DFT results

| Formula | Space group | Case | Method | Remark | Result |
|---|---|---|---|---|---|
| SrAg₂SnS₄ | I222, No. 23 | - | DFT-HSE06 | - | calculated band gap 1.20 eV |
| CaRuF₆ | R3̄, No. 148 | - | DFT-r2SCAN | without LO-TO splitting | highest zone-center phonon frequency 625 cm-1 |
| LaYLu₂O₆ | P4/mmm, No. 123 | - | SCAN | doubtful: it includes the strain energy of another functional's geometry | formation energy -3.30 eV/atom |
| Y₃SiTe₂ | Immm, No. 71 | - | PBEsol + SOC | - | phonon-limited resistivity at 300 K 24.0 μΩ cm |
| Hf-Al-Si-Sc-O-N glass (cation ratio Hf:Al:Si:Sc = 49:24:15:12, N/(N+O) = 0.28) | - | - | r2SCAN with HSE06's shift | a learned potential made the glass | calculated Tauc gap 4.094 eV; refractive index at 633 nm 2.115 |
| Li₃MnAl₂O₆ | P1̄, No. 2 | - | r2SCAN+U | - | effective density of valence states at 300 K 4.2e+20 per cm³; distance to the next valence band of its spin 0.01 eV; distance to the valence top of the other spin 0.61 eV |
| Mg2AlTaN4 | Pmn21 | - | DFT-r2SCAN | - | elastic constant (C44) 85.2 GPa; elastic constant (C55) 84.2 GPa; elastic constant (C66) 61.0 GPa |
| Pd₄Sn₃ | I4/mmm, No. 139 | - | DFT-r2SCAN | - | colour CIELAB (L*) 85; colour CIELAB (a*) -1; colour CIELAB (b*) 14; colour CIELAB (C*) 14 |
| AgMgGaTe₃ | Cm, No. 8 | - | r2SCAN+rVV10 and r2SCAN | - | strongest infrared line 269 cm-1; strongest infrared line's intensity 221 km/mol; total infrared intensity 1051 km/mol; highest polar longitudinal frequency 284 cm-1 |
| Rh₂MnGa | Fm3̄m, No. 225 | - | DFT-r2SCAN | metallic, and in good metals electrons carry most of the heat | bulk over shear modulus 2.38; longitudinal sound speed 5.56 km/s; transverse sound speed 2.89 km/s; mean sound speed 3.23 km/s; Debye temperature 402 K; minimum lattice thermal conductivity 1.1 W/(m K) |
| Ir₄Fe | R3̄m, No. 166 | - | AM05 | - | density of states within about 0.2 eV of the Fermi level 1.024 states/eV per atom; spin polarisation near the Fermi level -7.07 %; largest spin moment on one atom 2.522 μB |
| Ca5SeS4 | C2/m | F on S's site, site 4i at 0.4 0 0.1 | r2SCAN with HSE06 band edges | - | transition level above valence band (+1/0) 3.18 eV; transition level below conduction band (+1/0) 0.05 eV |
| MgRu₆As₄ | P6̄m2, No. 187 | - | DFT-PBEsol | - | density of states within about 0.4 eV of the Fermi level 0.645 states/eV per atom |
| CdZnS₂ | R3m, No. 160 | uniaxial strain ε = -2.4% along [0001] | DFT-PBEsol | - | lowest optical phonon at the zone centre (negative if imaginary) 49.83 cm⁻¹ |
| IrPtZnGa | F4̄3m, No. 216 | - | DFT-r2SCAN | - | interband ε2 (0.5 eV) 35; interband ε2 (0.75 eV) 27; interband ε2 (1 eV) 22; interband ε2 (1.25 eV) 20; interband ε2 (1.5 eV) 18; interband ε2 (2 eV) 16 |
| CuAlTe₂ | I4̄2d, No. 122 | -1.5% isotropic strain within the (100) plane | DFT-PBEsol | without LO-TO splitting | highest zone-center phonon frequency 318 cm-1 |
| Rh5PdAl4 | P4/mmm | - | DFT-r2SCAN | - | states at the Fermi level 0.48 per eV per atom |
| MgTa₂O₆ | Pmn2₁, No. 31 | - | DFT-r2SCAN | - | vibrational free energy (50 K) 69 meV/atom; vibrational free energy (100 K) 68 meV/atom; vibrational free energy (200 K) 60 meV/atom; vibrational free energy (298 K) 44 meV/atom; vibrational free energy (600 K) -39 meV/atom; vibrational free energy (1000 K) -204 meV/atom |
| NaAg3HfS4 | P-43m | - | DFT (LDA) | - | calculated band gap 1.08 eV |
| Co₃Ni₂Ga₃ | Pm, No. 6 | - | DFT-r2SCAN | - | states at the Fermi level 0.46 per eV per atom |
| BaPd2Au | R-3m | - | DFT-r2SCAN | - | absorption of a small sphere in water (400 to 700 nm) 23 μm²/μm³; absorption of a small sphere in water (700 to 1350 nm) 5.3 μm²/μm³ |
| YFe₂SiC | Cmcm, No. 63 | - | DFT-r2SCAN | - | shear modulus 83 GPa; Young's modulus 208 GPa |
| BaSrCu₂As₂ | P3̄m1, No. 164 | - | DFT-r2SCAN | - | field gradient Vzz (As) -5.80 ×10²¹ V/m²; field gradient's asymmetry (As) 0.00; quadrupole coupling size (As) 43.6 MHz; highest NQR line (As) 21.8 MHz |
| ScCo₂P₂ | P4/nmm, No. 129 | - | DFT-r2SCAN | - | mean Bader basin volume (Sc) 10.4 Å³; mean Bader basin volume (Co) 11.5 Å³; mean Bader basin volume (P) 15.2 Å³ |
| SiH4 | C2/c | at 8 GPa | HSE06+BSE | - | median energy of the optical transitions 7.233 eV |
| V₃S₅Se | P3m1, No. 156 | - | r2SCAN+rVV10 | - | density of states within about 0.2 eV of the Fermi level 0.250 states/eV per atom; spin polarisation near the Fermi level -69.90 %; largest spin moment on one atom 1.012 μB |
| Sr₂PdInO₆ | P2₁/c, No. 14 | - | DFT-r2SCAN | - | elastic constant (C44) 65.2 GPa; elastic constant (C55) 57.4 GPa; elastic constant (C66) 61.2 GPa; elastic constant (C15) -2.7 GPa; elastic constant (C25) 0.8 GPa; elastic constant (C35) -0.2 GPa |
| MgRh₂Sn | P4/mmm, No. 123 | 119Sn Mössbauer spectrum | DFT-r2SCAN | - | isomer shift against CaSnO3 or SnO2 (Sn) 1.27 mm/s; quadrupole splitting (Sn) -0.38 mm/s; field gradient Vzz (Sn) 4.64 ×10²¹ V/m²; field gradient's asymmetry (Sn) 0.00 |
| Y₈CAs₃Te₄ | R3̄m, No. 166 | - | r2SCAN+rVV10 | - | formation energy -1.60 eV/atom |
| InPSe2S2 | C2 | - | r2SCAN+rVV10 | - | energy above hull 26 meV/atom; cohesive energy 3.37 eV/atom; density 3.93 g/cm³ |
| AuSbO₃ | C2/m, No. 12 | point defect C_O, 8j site, fractional coordinates 0.13, 0.19, 0.33, in equilibrium with the competing phases the host would decompose into | r2SCAN with HSE06 band edges | further charges may be stable; The perfect crystal gains by a distortion that a defect or a carrier set off in another calculation, so it is probably unstable at 0 K, and these numbers are for the undistorted form | formation energy with Fermi level at valence band top (charge 0) 8.71 eV; formation energy with Fermi level at valence band top (charge -1) 8.87 eV |
| TaVO₅ | Pnma, No. 62 | point defect Re_Ta, 1 out of 4 | DFT-r2SCAN | doubtful: differences from other cells or methods may come from unequal k-meshes, smearings or other settings | largest spin moment on one atom 0.809 μB |